According to HSE06 + spin-orbit coupling, holes in monoclinic BaO2 (space group C2/c) has a Seebeck coefficient at 300 K (doping 1e+18 per cm³) of 752 μV/K, a Seebeck coefficient at 300 K (doping 1e+19 per cm³) of 554 μV/K, a Seebeck coefficient at 300 K (doping 1e+20 per cm³) of 357 μV/K and a Seebeck coefficient at 300 K (doping 1e+21 per cm³) of 171 μV/K.
According to r2SCAN+rVV10, tetragonal LiBa2Ag3Sb4 (space group P-4m2) has a unscreened plasma energy of free electrons of 4.18 eV, a least unscreened plasma energy over polarisations of 1.50 eV, a lowest plasmon of 11.41 eV, a sunlight absorbed by an opaque piece of 52 %, a daylight through a 10 nm film of 41 % and a width of hyperbolic range of 0.81 eV.
At the DFT (r2SCAN) level, tetragonal Sr2Pt4Ge3Si (space group P-4m2) shows a width of hyperbolic range of 0.00 eV and a mean interband ε2 from 800 to 2500 nm of 35.
According to DFT (r2SCAN), orthorhombic Mn2Fe3Pt2Co (space group Pmm2) (remark: doubtful: it relaxed to a cell whose proportions differ from the given one's by over 8%) has a density of states within about 0.2 eV of the Fermi level of 0.406 states/eV per atom, a spin polarisation near the Fermi level of -28.88 % and a largest spin moment on one atom of 3.854 μB.
At the DFT (r2SCAN) level, orthorhombic GaGeF5 (space group Immm) shows an energy above hull of 119 meV/atom, a cohesive energy of 4.06 eV/atom and a density of 3.98 g/cm³.
According to DFT (r2SCAN), F in an interfacial interstitial site of the GeO2/Ge(111) heterostructure (1.79 x 10^14 cm^-2) (remark: another sort of site lies lower; a nearly equal site gives another shift; an idealized interface; this method failed its lab check) has a segregation energy (from the interior of Ge) of -0.86 eV.
At the rev-vdW-DF2 level, a Tl atom occupying an Al lattice site (Tl_Al) in orthorhombic Ni4AlGe (space group Pmc2_1) (1 of 4 replaced) (remark: doubtful: it includes the strain energy of another functional's geometry) shows a substitution energy of 2.75 eV.
At the DFT (r2SCAN) level, Sc3CuO6 (space group P-1) (remark: doubtful) shows a static dielectric constant of 18.1.
According to MS2, YV2Ru3 (space group P4/mmm) (at 12 GPa) (remark: doubtful: the average over energy may be far from the value at the Fermi level itself, and can even change the other way) has a density of states within about 0.2 eV of the Fermi level of 0.813 states/eV per atom.
According to r2SCAN with HSE06 band edges, interstitial O (O_i) in monoclinic MgZn3O4 (space group Cm) (growth conditions most conducive to defect formation) (remark: further charges may be stable) has a formation energy with Fermi level in mid gap of 2.65 eV.
According to r2SCAN+rVV10, monoclinic RbRaVS4 (space group P2_1/m) has a formation energy of -1.60 eV per atom.
At the hybrid DFT (HSE06) level, a (0 1 0) slab of orthorhombic Al2TiO5 (space group Cmc2_1) (terminated by O (out of AlO2), with Ti, O, O, Al, AlO (out of AlO2) and 2 O beneath, from the bulk band edges) shows a surface electron affinity of 5.33 eV.
According to r2SCAN+rVV10, orthorhombic OsBr4 (space group Pbca) has an elastic constant (C11) of 50.1 GPa, an elastic constant (C12) of 8.5 GPa, an elastic constant (C13) of 8.8 GPa, an elastic constant (C22) of 28.1 GPa, an elastic constant (C23) of 6.6 GPa and an elastic constant (C33) of 34.1 GPa.
At the r2SCAN+rVV10 level, orthorhombic Ba4AsSe2 (space group Cmcm) shows an electrons outside the atoms per formula unit of 0.13.
According to DFT (r2SCAN), tetragonal La3Si6N11 (space group P4bm) (remark: signs depend on the cell's orientation) has a piezoelectric stress coefficient (e15) of -0.54 C/m², a piezoelectric stress coefficient (e31) of -0.30 C/m² and a piezoelectric stress coefficient (e33) of -1.69 C/m².
At the DFT (r2SCAN) level, tetragonal BiZnO2F (space group P4mm) shows a quadrupole coupling size (Zn) of 8.87 MHz, a highest NQR line (Zn) of 2.66 MHz, a field gradient Vzz (O) of 3.55 ×10²¹ V/m², a field gradient's asymmetry (O) of 0.57, a quadrupole coupling size (O) of 2.20 MHz and a highest NQR line (O) of 0.624 MHz.
At the Boltzmann equation in r2SCAN level, EuY2O4 (space group Fd-3m) shows a share of the lattice thermal conductivity that is tunnelling between modes at 300 K by the Boltzmann equation in r2SCAN of 3.27 % and a mean width of the phonons, as a share of their frequency, at 300 K by the Boltzmann equation in r2SCAN of 1.33 %.
According to r2SCAN+rVV10, the 193Ir Mössbauer parameters of trigonal NaSrIrCl6 (space group P-31c) has an isomer shift against Ir metal (Ir) of -2.10 mm/s.
At the DFT (r2SCAN) level, rhombohedral Eu3Au2 (space group R-3) shows a magnetisation of 1.75 T and a spin polarisation at Fermi level of 63 %.
According to DFT (r2SCAN), Ga5P4As (space group I-4m2) has a density of 4.387 g/cm³, a mean distance to the nearest neighbour of 2.373 Å, a lattice constant a of 3.885 Å, a lattice constant c of 27.45 Å and a mean distance from the Ga site to its 4 nearest neighbours of 2.379 Å.
At the DFT-PBEsol level, triclinic MgCdGe2P3As (space group P1) shows a lowest optical phonon at the zone centre (negative if imaginary) of 65.55 cm⁻¹.
According to DFT (r2SCAN), BaSr2Ga (space group Cmcm) has a nearest neighbours (Sr–Ga) of 3.23 Å and a nearest neighbours (Ba–Ga) of 3.39 Å.
According to DFT (r2SCAN), orthorhombic Co2Al (space group Cmcm) has a volume of 11.4 Å³ per atom.
At the r2SCAN+rVV10 shifted to the HSE06 gap level, Cu4Ge3SiO12 (space group Pmm2) shows an onset of direct absorption at 1 per μm of 4.13 eV, a calculated onset above band gap of 0.01 eV, an onset of direct absorption at 10 per μm of 4.17 eV, a direct absorption at 589 nm of 0.00 per μm and an efficiency of an ideal solar cell 0.5 μm thick by direct absorption of 0.0 %.